TaP (P-6m2); GGA-PBEsol; volume of the conventional unit cell: 30.95 Å³; number of atoms in the cell: 2; volume per atom: 15.47 Å³
trigonal SnPdNiAu (P3m1, No. 156); GGA-PBEsol; conventional cell volume: 71.06 Å³; number of formula units Z: 1
triclinic FeBi2O5 (P-1, No. 2); r2SCAN+U+rVV10; unit cell volume: 423.0 Å³; number of formula units Z: 4
hexagonal Be3EuO4 (P-62c, No. 190); r2SCAN meta-GGA; volume of the conventional unit cell: 161.4 Å³; number of atoms in the cell: 16; volume per atom: 10.09 Å³
tetragonal Ir3Ni (I4/mmm, No. 139); r2SCAN meta-GGA; unit cell volume: 107.4 Å³; number of formula units Z: 2
rhombohedral Mg2SnSiS6O24 (R3, No. 146); r2SCANh; unit cell volume (hexagonal axes): 1255 Å³; number of atoms in the cell: 102
orthorhombic AlGaCu2O4 (Pnnm, No. 58); GGA-PBEsol; volume of the unit cell: 166.5 Å³; number of formula units Z: 2
ZrAuAl (Cmcm); GGA-PBEsol; volume of the conventional unit cell (Z = 4): 215.0 Å³; volume per atom: 17.92 Å³
tetragonal CuFe2Ti2Zr (I4mm, No. 107); r2SCAN meta-GGA; cell volume V (Z = 4): 342.3 Å³
orthorhombic Ru2YSi2 (Fmmm, No. 69); HSE06 hybrid DFT; conventional cell volume: 327.7 Å³; number of formula units Z: 4
chalcopyrite copper gallium selenide (I-42d, No. 122); PET-OMat-S+D3(BJ) (machine-learned potential); unit-cell volume: 347.4 Å³; number of atoms in the cell: 16; volume per atom: 21.71 Å³
trigonal NbTaN2 (P3m1, No. 156); GGA-PBEsol; unit cell volume: 51.33 Å³; number of formula units Z: 1
orthorhombic ZnMnF4 (Pnc2, No. 30); PET-OMat-S (machine-learned potential) (remark: not the ground state); volume of the unit cell: 153.2 Å³; number of atoms in the cell: 12
Ag2O3 (Fdd2); MACE-MPA-0+D3(BJ) (machine-learned potential); conventional cell volume (40 atoms): 511.5 Å³; volume per atom: 12.79 Å³
rhombohedral ZnCN2 (zinc cyanamide) (R-3m, No. 166); GGA-PBEsol; volume of the conventional unit cell (hexagonal axes): 125.8 Å³; number of atoms in the cell: 12
cubic Ta2NdNaO6 (Fm-3m, No. 225); GGA-PBEsol; unit cell volume (Z = 4): 505.2 Å³